Simulation summary

| formula | symmetry | case | method | remark | energy of cleavage [J m-2] |
|---|---|---|---|---|---|
| rhombohedral CdAt2 | R-3m, #166 | 2D form, 3-layer stack | HSE06+D3 | - | 0.15 |
| monoclinic Sc2STe2 | Cm, #8 | 2D form, 2-layer stack | LDA | - | 0.23 |
| monoclinic W3Mo2S7Se3 | Cm, #8 | 2D form, 2-layer stack | rVV10 | - | 0.49 |
| CdSn2I6 | C2/m | sheet, 2 layers | rVV10 | - | 0.27 |
| Sn2Se3Te | Pmn21 | sheet, 1 layer | HSE06+D3(BJ) | - | 0.55 |
| rhombohedral scandium iodide (ScI3) | R-3, #148 | 2D form, 1-layer slab | r2SCAN+D3(BJ) | - | 0.20 |
| rhombohedral cadmium bromide (CdBr2) | R-3m, #166 | 2D form, 1-layer slab | HSE06+D3 | - | 0.14 |
| ZrSnS3Se | Pmn21 | sheet, 2 layers | HSE06+D3 | - | 0.23 |
| monoclinic Hf3TiS4Se4 | Pm, #6 | 2D form, 2-layer stack | r2SCAN+D3(BJ) | - | 0.37 |
| orthorhombic CaSn2O3 | Pnma, #62 | 2D form, 2-layer stack | r2SCAN+D3(BJ) | - | 0.41 |
| PdSeO3 | C2/m | sheet, 2 layers | rVV10 | - | 0.51 |
| monoclinic antimony trisulfide (Sb2S3) | P2_1/c, #14 | 2D form, 4-layer stack | rVV10 | - | 0.47 |
| tetragonal MnCoSe2 | P-4m2, #115 | 2D form, 2-layer stack | rVV10 | doubtful | 0.48 |
| orthorhombic thallium oxychloride (TlOCl) | Pmmn, #59 | 2D form, 2-layer stack | rVV10 | - | 0.28 |
| monoclinic SnGeS3 | P2_1/c, #14 | 2D form, 1-layer slab | rVV10 | - | 0.42 |
| BiSbTe3 | R3m | sheet, 2 layers | rev-vdW-DF2 | - | 0.37 |